Simulation summary

## Bi₃Au₂ (space group #194)
PET-OMat-S (machine-learned potential) results
volume of the conventional unit cell: 280.1 Å³
number of formula units Z: 2
volume per atom: 28.01 Å³

## SnCuSr (space group #194)
PBEsol results
volume of the conventional unit cell (6 atoms): 157.7 Å³
volume per atom: 26.29 Å³

## wurtzite indium(III) phosphide (space group #186)
MACE-MPA-0 (machine-learned potential) results
volume of the conventional unit cell (Z = 2): 106.7 Å³

## GaOs₂Co₂ (space group #8)
r2SCAN results
volume of the conventional unit cell (Z = 2): 124.8 Å³

## ZnNiCo₂N (space group #123)
r2SCAN results
volume of the conventional unit cell (5 atoms): 52.04 Å³
volume per atom: 10.41 Å³

## SRO (space group #194)
SevenNet-l3i5 (machine-learned potential) results
volume of the conventional unit cell (20 atoms): 261.7 Å³
volume per atom: 13.09 Å³

## Co₃Ir₃W₂ (space group #187)
PBEsol results
volume of the conventional unit cell (Z = 1): 103.8 Å³
volume per atom: 12.98 Å³

## InCuMg (space group #216)
HSE06 results
volume of the conventional unit cell: 245.2 Å³
number of formula units Z: 4

## BiNb₂Ta₃ (space group #65)
SevenNet-l3i5 (machine-learned potential) results
remark: doubtful: it relaxed to a cell whose proportions differ from the given one's by over 8%
volume of the conventional unit cell (12 atoms): 231.0 Å³

## WHf₂ (space group #139)
MACE-MPA-0 (machine-learned potential) results
volume of the conventional unit cell (6 atoms): 121.8 Å³

## PdAgCo₂ (space group #10)
EAM (force field) results
volume of the conventional unit cell (Z = 1): 54.87 Å³

## bismuth orthosilicate (space group #220)
PBE0 results
volume of the conventional unit cell: 1110 Å³
number of atoms in the cell: 76

## Ca6N2SbAs (space group Fm-3m)
PBEsol results
volume of the conventional unit cell: 865.6 Å³
number of atoms in the cell: 40

## PdOsLu (space group #1)
r2SCAN results
volume of the conventional unit cell: 1268 Å³
number of formula units Z: 24
volume per atom: 17.61 Å³

## K4Li8Bi3Sb (space group Pm-3m)
HSE06 results
volume of the conventional unit cell (Z = 1): 388.8 Å³

## PdAgCo₅ (space group #11)
PBE results
volume of the conventional unit cell (14 atoms): 177.7 Å³

## Pb3CdSnS5 (space group R3m)
MACE-MPA-0 (machine-learned potential) results
volume of the conventional unit cell (hexagonal axes): 758.8 Å³
number of atoms in the cell: 30

## Y2AuO4 (space group I4/mmm)
SevenNet-l3i5 (machine-learned potential) results
volume of the conventional unit cell: 196.2 Å³
number of atoms in the cell: 14

## AuLa₂Rb₃S₄ (space group #10)
r2SCAN results
volume of the conventional unit cell (Z = 2): 650.8 Å³

## NpPbTl₂F₈ (space group #119)
r²SCAN+U results
volume of the conventional unit cell: 432.7 Å³
number of atoms in the cell: 24

## AlB2-type hafnium diboride
B3LYP results
volume of the conventional unit cell: 30.21 Å³
number of atoms in the cell: 3

## PtSSe (space group #164)
r²SCAN+D3(BJ) results
volume of the conventional unit cell (12 atoms): 237.6 Å³

## RuFeLaSi₂ (space group #119)
r2SCAN results
volume of the conventional unit cell: 173.5 Å³
number of formula units Z: 2
volume per atom: 17.35 Å³

## AlGa₅P₂As₄ (space group #146)
MACE-MPA-0 (machine-learned potential) results
volume of the conventional unit cell (hexagonal axes, Z = 3): 818.0 Å³
volume per atom: 22.72 Å³